DFT results

crystal & space group & case & theory & result \\
\hline
In$_7$GaTe$_8$ & C2 & tin on the indium site (site 5 of 5), site fraction 1/14 & DFT (PBEsol) & calculated ε(lowest unoccupied) − ε(highest occupied) 0.000 eV \\
NaPdPS4 & I4/mcm & - & DFT (r2SCAN) & calculated E$_{gap}$ 1.4 eV \\
Sc3AlO6 & R-3 & - & DFT (r2SCAN) & Froehlich coupling parameter of the electron polaron 3.86; electron polaron binding energy 366 meV; hole Fröhlich coupling constant 3.63; hole-polaron binding energy E$_b$ 342 meV \\
NiPd2Sn4 & R-3m & - & DFT (r2SCAN) & Ni–Pd nearest-neighbor distance 2.60 Å; Pd–Sn nearest-neighbor distance 2.67 Å; Ni–Sn nearest-neighbor distance 2.68 Å \\
CsRb$_2$Cl$_3$ & P$\bar{3}$m1 & - & r²SCAN+rVV10 & electric field gradient (EFG) V$_{zz}$ at cesium nuclei -3.87 ×10²¹ V/m²; Cs quadrupolar asymmetry parameter η$_Q$ 0.00; size of the Cs NMR quadrupolar coupling C$_Q$ 0.321 MHz; highest NQR transition frequency for Cs 0.069 MHz; electric field gradient (EFG) V$_{zz}$ at rubidium nuclei 0.73 ×10²¹ V/m²; Rb quadrupolar asymmetry parameter η$_Q$ 0.00 \\
BaCaBe$_2$(BO$_3$)$_2$F$_2$ & P$\bar{3}$c1 & - & DFT (r2SCAN) & occupation n_5p per Ba atom 5.9; mean energy of the filled barium 5p states measured from the valence band edge -10.00 eV; occupation n_2p per B atom 1.1; mean energy of the filled boron 2p states measured from the valence band edge -3.96 eV; occupation n_2p per O atom 5.0; mean energy of the filled oxygen 2p states measured from the valence band edge -2.27 eV \\
SnNbF6 & I4/m & - & r²SCAN+rVV10 & volume 16 Å^3/atom \\
LaAuSn$_2$ & P2$_1$/m & - & DFT (r2SCAN) & average Bader volume per La atom 24.1 Å3; average Bader volume per Au atom 27.3 Å3; average Bader volume per Sn atom 27.6 Å3 \\